Calculated properties

| compound | symmetry | theory | remark | result |
|---|---|---|---|---|
| BaHg2F8 (barium mercury fluoride) | C2, no. 5 | r2SCAN shifted to the HSE06 gap | - | calculated offset of the absorption onset above the band gap 0.08 eV; E_onset (direct absorption, α = 10/μm) 2.33 eV; α at 589 nm (direct transitions only) 0.00 per μm; ideal solar conversion efficiency of a 0.5 micron thick PV cell without phonon-assisted absorption 6.5 % |
| ErW(CN)8·4H2O | P4/nmm, no. 129 | r2SCAN+rVV10 shifted to the HSE06 gap | 4f levels left out | calculated offset of the absorption onset above the band gap 0.01 eV; E_onset (direct absorption, α = 10/μm) 2.02 eV; ideal solar conversion efficiency of a 0.5 micron thick PV cell without phonon-assisted absorption 4.4 % |
| Gd3Bi2O8 (gadolinium bismuth oxide) | Cm, no. 8 | r2SCAN shifted to the HSE06 gap | - | calculated offset of the absorption onset above the band gap 0.13 eV; E_onset (direct absorption, α = 10/μm) 0.82 eV; α at 589 nm (direct transitions only) 0.090 per μm; ideal solar conversion efficiency of a 0.5 micron thick PV cell without phonon-assisted absorption 17.1 % |
| RbGdHgTe3 (rubidium gadolinium mercury telluride) | Cmcm, no. 63 | r2SCAN+rVV10 shifted to the HSE06 gap | - | calculated offset of the absorption onset above the band gap 0.20 eV; E_onset (direct absorption, α = 10/μm) 2.54 eV; α at 589 nm (direct transitions only) 4.3 per μm; ideal solar conversion efficiency of a 0.5 micron thick PV cell without phonon-assisted absorption 24.3 % |
| Cr3I7Te | P3m1, no. 156 | r2SCAN+U+rVV10 shifted to the HSE06 gap | - | calculated offset of the absorption onset above the band gap 0.42 eV; E_onset (direct absorption, α = 10/μm) 1.84 eV; α at 589 nm (direct transitions only) 16 per μm; ideal solar conversion efficiency of a 0.5 micron thick PV cell without phonon-assisted absorption 20.9 % |
| Li3SrOsN3 (lithium strontium osmium nitride) | R-3, no. 148 | r2SCAN shifted to the HSE06 gap | - | calculated offset of the absorption onset above the band gap 0.09 eV; E_onset (direct absorption, α = 10/μm) 1.11 eV; α at 589 nm (direct transitions only) 3.2 per μm; ideal solar conversion efficiency of a 0.5 micron thick PV cell without phonon-assisted absorption 26.9 % |
| CaMn2ZrO6 (calcium manganese zirconium oxide) | R3, no. 146 | r2SCAN+U shifted to the HSE06 gap | - | calculated offset of the absorption onset above the band gap 0.36 eV; E_onset (direct absorption, α = 10/μm) 1.80 eV; α at 589 nm (direct transitions only) 27 per μm; ideal solar conversion efficiency of a 0.5 micron thick PV cell without phonon-assisted absorption 20.5 % |
| As4Ca5P4 | C2/m, no. 12 | r2SCAN shifted to the HSE06 gap | - | calculated offset of the absorption onset above the band gap 0.44 eV; E_onset (direct absorption, α = 10/μm) 2.44 eV; α at 589 nm (direct transitions only) 0.97 per μm; ideal solar conversion efficiency of a 0.5 micron thick PV cell without phonon-assisted absorption 18.5 % |
| NpOBr4 | I4/m | r2SCAN+rVV10 shifted to the HSE06 gap | - | calculated offset of the absorption onset above the band gap 0.22 eV; E_onset (direct absorption, α = 10/μm) 2.12 eV; α at 589 nm (direct transitions only) 8.0 per μm; ideal solar conversion efficiency of a 0.5 micron thick PV cell without phonon-assisted absorption 20.8 % |
| Ra2ZnN2 | I4/mmm | r2SCAN shifted to the HSE06 gap | - | calculated offset of the absorption onset above the band gap 0.50 eV; E_onset (direct absorption, α = 10/μm) 2.49 eV; α at 589 nm (direct transitions only) 6.1 per μm; ideal solar conversion efficiency of a 0.5 micron thick PV cell without phonon-assisted absorption 18.8 % |
| MgMnV2O6 | Cm | r2SCAN+U shifted to the HSE06 gap | - | calculated offset of the absorption onset above the band gap 0.01 eV; E_onset (direct absorption, α = 10/μm) 2.52 eV; α at 589 nm (direct transitions only) 0.00 per μm; ideal solar conversion efficiency of a 0.5 micron thick PV cell without phonon-assisted absorption 12.5 % |
| Li2TlMnCl8 (lithium thallium manganese chloride) | P-1, no. 2 | r2SCAN+U shifted to the HSE06 gap | - | calculated offset of the absorption onset above the band gap 0.21 eV; α at 589 nm (direct transitions only) 0.00 per μm; ideal solar conversion efficiency of a 0.5 micron thick PV cell without phonon-assisted absorption 17.4 % |
| Mn2FeMoO6 | P1 | r2SCAN+U shifted to the HSE06 gap | - | calculated offset of the absorption onset above the band gap 0.08 eV; E_onset (direct absorption, α = 10/μm) 2.04 eV; α at 589 nm (direct transitions only) 11 per μm; ideal solar conversion efficiency of a 0.5 micron thick PV cell without phonon-assisted absorption 29.8 % |
| LiLa4PdO8 | Cmmm | r2SCAN shifted to the HSE06 gap | - | calculated offset of the absorption onset above the band gap 0.00 eV; E_onset (direct absorption, α = 10/μm) 1.40 eV; α at 589 nm (direct transitions only) 22 per μm; ideal solar conversion efficiency of a 0.5 micron thick PV cell without phonon-assisted absorption 32.6 % |
| Ni3V2Se8 | Pbam | r2SCAN shifted to the HSE06 gap | - | calculated offset of the absorption onset above the band gap 0.19 eV; E_onset (direct absorption, α = 10/μm) 0.98 eV; α at 589 nm (direct transitions only) 38 per μm; ideal solar conversion efficiency of a 0.5 micron thick PV cell without phonon-assisted absorption 17.6 % |
| Rb4CuAgP2 (rubidium copper silver phosphide) | C2/m, no. 12 | r2SCAN+rVV10 shifted to the HSE06 gap | - | calculated offset of the absorption onset above the band gap 0.41 eV; E_onset (direct absorption, α = 10/μm) 2.59 eV; α at 589 nm (direct transitions only) 0.49 per μm; ideal solar conversion efficiency of a 0.5 micron thick PV cell without phonon-assisted absorption 17.8 % |
| KCoNp2S4 (potassium cobalt neptunium sulfide) | Cmcm, no. 63 | r2SCAN shifted to the HSE06 gap | - | calculated offset of the absorption onset above the band gap 0.10 eV; E_onset (direct absorption, α = 10/μm) 1.48 eV; α at 589 nm (direct transitions only) 23 per μm; ideal solar conversion efficiency of a 0.5 micron thick PV cell without phonon-assisted absorption 30.2 % |
| Ba2SrBi2 intermetallic | Cmc21, no. 36 | r2SCAN shifted to the HSE06 gap + SOC | - | calculated offset of the absorption onset above the band gap 0.16 eV; E_onset (direct absorption, α = 10/μm) 1.77 eV; α at 589 nm (direct transitions only) 25 per μm; ideal solar conversion efficiency of a 0.5 micron thick PV cell without phonon-assisted absorption 26.1 % |
| K3LuP2 (potassium lutetium phosphide) | Ibam, no. 72 | r2SCAN+rVV10 shifted to the HSE06 gap | - | calculated offset of the absorption onset above the band gap 0.86 eV; E_onset (direct absorption, α = 10/μm) 2.78 eV; α at 589 nm (direct transitions only) 0.00 per μm; ideal solar conversion efficiency of a 0.5 micron thick PV cell without phonon-assisted absorption 8.1 % |
| K4CdZnGe2 (potassium cadmium zinc germanide) | C2/m, no. 12 | r2SCAN shifted to the HSE06 gap | - | calculated offset of the absorption onset above the band gap 0.41 eV; E_onset (direct absorption, α = 10/μm) 1.83 eV; α at 589 nm (direct transitions only) 35 per μm; ideal solar conversion efficiency of a 0.5 micron thick PV cell without phonon-assisted absorption 11.9 % |
| Zn2V3O8 (zinc vanadium oxide) | C2/m, no. 12 | r2SCAN+U shifted to the HSE06 gap | - | calculated offset of the absorption onset above the band gap 0.08 eV; E_onset (direct absorption, α = 10/μm) 3.12 eV; α at 589 nm (direct transitions only) 0.00 per μm; ideal solar conversion efficiency of a 0.5 micron thick PV cell without phonon-assisted absorption 9.0 % |
| GaGeNSr2 | P21/m, no. 11 | r2SCAN shifted to the HSE06 gap | - | calculated offset of the absorption onset above the band gap 0.87 eV; E_onset (direct absorption, α = 10/μm) 1.46 eV; α at 589 nm (direct transitions only) 30 per μm; ideal solar conversion efficiency of a 0.5 micron thick PV cell without phonon-assisted absorption 7.1 % |
| RbS4SbSi | P21/m, no. 11 | r2SCAN+rVV10 shifted to the HSE06 gap | - | calculated offset of the absorption onset above the band gap 0.19 eV; E_onset (direct absorption, α = 10/μm) 3.10 eV; α at 589 nm (direct transitions only) 0.00 per μm; ideal solar conversion efficiency of a 0.5 micron thick PV cell without phonon-assisted absorption 7.4 % |
| Li3Tl3PtO8 (lithium thallium platinum oxide) | R-3m, no. 166 | r2SCAN shifted to the HSE06 gap | - | calculated offset of the absorption onset above the band gap 0.22 eV; E_onset (direct absorption, α = 10/μm) 3.35 eV; α at 589 nm (direct transitions only) 0.17 per μm; ideal solar conversion efficiency of a 0.5 micron thick PV cell without phonon-assisted absorption 15.8 % |